Simulation summary

r²SCAN+rVV10 run on Bi2N2Se3 in P-1 finished: field gradient Vzz (Bi) = -16.9 ×10²¹ V/m², field gradient's asymmetry (Bi) = 0.05, quadrupole coupling size (Bi) = 172 MHz, highest NQR line (Bi) = 28.7 MHz, field gradient Vzz (N) = -11.1 ×10²¹ V/m², field gradient's asymmetry (N) = 0.07
DFT (r2SCAN) run on YMg4Pt2 in P4_2/mnm finished: states at the Fermi level = 0.51 per eV per atom
DFT (r2SCAN) run on FeCo5Al4 in P4/mmm finished: volume = 11.4 Å³/atom
DFT-PBEsol run on Sb2S3 in R-3c (remark: doubtful: it relaxed to a cell whose proportions differ from the given one's by over 8%) finished: median energy of the optical transitions = 2.723 eV
r²SCAN+U run on Y2HgMn4Te4O24 in P1 finished: shear modulus = 55 GPa, Young's modulus = 143 GPa
DFT (r2SCAN) run on MgFeB4 in Pbam finished: electrons per atom (filled shells, Fe 3d) = 6.8, band centre from the Fermi level (filled shells, Fe 3d) = -2.71 eV, electrons per atom (filled shells, B 2p) = 2.8, band centre from the Fermi level (filled shells, B 2p) = -4.95 eV
r²SCAN + SOC run on Ag3Hg2In3Te8 in P-4, conduction-band electrons (remark: The undoped crystal's own electrons and holes change the coefficient by 10 μV/K or more up to 10¹⁸ per cm³ at 600 K and up to 10¹⁹ at 900 K, and the second set's often at heavier doping and lower temperature too. Those values hang on the gap, and on giving electrons and holes the same relaxation time. r2SCAN usually makes a gap too narrow. HSE06 gives these bands a gap of 0.48 eV) finished: highest power factor over relaxation time (with a coefficient of at least 100 microvolt per K, 300 K) = 0.51 ×10¹⁰ W/(m K² s), highest power factor over relaxation time (with a coefficient of at least 100 microvolt per K, 600 K) = 1.9 ×10¹⁰ W/(m K² s)
r²SCAN + SOC run on TaVO5 in Pnma, mobile holes (h⁺) finished: Seebeck coefficient at 600 K (doping 1e+18 per cm³) = 750 μV/K, Seebeck coefficient at 600 K (doping 1e+19 per cm³) = 551 μV/K, Seebeck coefficient at 600 K (doping 1e+20 per cm³) = 353 μV/K, Seebeck coefficient at 600 K (doping 1e+21 per cm³) = 154 μV/K
r²SCAN+rVV10 run on C9H14BrCl3 in P-1 finished: energy above hull = 95 meV/atom, cohesive energy = 4.17 eV/atom, density = 1.87 g/cm³
DFT-PBEsol run on KLaHf2O6 in P4/mmm finished: elastic constant C33 = 373.5 GPa, elastic constant C44 = 75.40 GPa, Poisson's ratio (Hill average) = 0.270, longitudinal speed of sound in a polycrystal = 6.300 km/s, transverse speed of sound in a polycrystal = 3.537 km/s, elastic Debye temperature = 489.9 K
PBEsol+DMFT run on kesterite-type Cu2ZnGeS4, Zn-site Mo, site fraction 1/4 finished: largest lasting moment of a d shell in the paramagnet = 0.130 μB, largest instantaneous moment of a d shell = 1.503 μB
r²SCAN+rVV10 run on BaLa2Te3 in Immm finished: mean interband ε2 from 800 to 2500 nm = 4.3
DFT (r2SCAN) run on Sc3Ni8Sn in P3m1 finished: field gradient Vzz (Sn) = -1.73 ×10²¹ V/m², field gradient's asymmetry (Sn) = 0.00
DFT-PBEsol run on CdAgCl3 in P-31m finished: shear modulus (Hill average) = 5.71 GPa, Young's modulus (Hill average) = 15.85 GPa, elastic constant C11 = 53.76 GPa, elastic constant C12 = 30.90 GPa, elastic constant C13 = 12.55 GPa
r²SCAN+rVV10 run on PdGa3(NO2)4(NO3)16 in C2 finished: density = 2.59 g/cm³, energy above competing phases = 13 meV/atom, cohesive energy = 3.76 eV/atom
r²SCAN+rVV10 run on C7H14Ag2N4S2 in P-1 finished: elastic constant (C24) = -2.1 GPa, elastic constant (C25) = -3.8 GPa, elastic constant (C26) = 1.7 GPa, elastic constant (C34) = -0.6 GPa, elastic constant (C35) = -1.0 GPa, elastic constant (C36) = 2.6 GPa
r²SCAN+rVV10 run on BaZnS2 in Pnma finished: electron density of states mass = 0.48 m_e, effective density of conduction states at 300 K = 8.5e+18 per cm³, distance to the next conduction band = 0.38 eV, hole mass = 0.72 m_e, hole density of states mass = 1.3 m_e, effective density of valence states at 300 K = 3.8e+19 per cm³
DFT-PBEsol run on HgAsP in Pbcm, (2,2) superlattice (remark: doubtful) finished: calculated band gap = 0.00 eV
r²SCAN+rVV10 run on BaNi2 in P2_1/m finished: net moment = 0.38 μB/atom
DFT (r2SCAN) run on Cu2WO5 in C2/m finished: energy above hull = 69 meV/atom, cohesive energy = 5.22 eV/atom, density = 6.04 g/cm³, formation energy with spin-orbit coupling = -1.467 eV/atom
DFT (r2SCAN) run on TaW5Mo2 in Pbam finished: reflectance (450 nm) = 53 %, reflectance (550 nm) = 53 %, reflectance (633 nm) = 58 %, reflectance (650 nm) = 59 %
r²SCAN with HSE06 band edges run on Mg2InPN4 in Pmn21, interstitial N, in equilibrium with the phases into which the crystal would decompose finished: formation energy with Fermi level at valence band top (charge +2) = 1.59 eV, formation energy with Fermi level at valence band top (charge +1) = 2.13 eV, formation energy with Fermi level at valence band top (charge 0) = 3.26 eV, formation energy with Fermi level at valence band top (charge -1) = 5.72 eV
r²SCAN+U run on MoSbO4 in I4_1md finished: energy above competing phases = 2 meV/atom
r²SCAN+rVV10 shifted to the HSE06 gap run on KSmSiSe4 in P2_1 finished: refractive index at 589 nm (nearly perpendicular to the ab plane) = 2.38, refractive index at 589 nm (along b) = 2.46, refractive index at 589 nm (at 5° from a) = 2.52